Computed values

| compound | space group | case | functional | remark | cleavage energy [J m⁻²] |
|---|---|---|---|---|---|
| BN | P-6m2 | sheet, 4 layers | r2SCAN+rVV10 | - | 0.4 |
| alpha-GeSe | Pnma | sheet, 2 layers | rev-vdW-DF2 | doubtful | 0.5 |
| 2H-WSSe | P63mc | sheet, 2 layers | r2SCAN+D3(BJ) | - | 0.5 |
| monoclinic Sn2AsPCl2 | Pm | free-standing 2D crystal, 2 layers | PET-OMat-S+D3(BJ) (machine-learned potential) | - | 0.3 |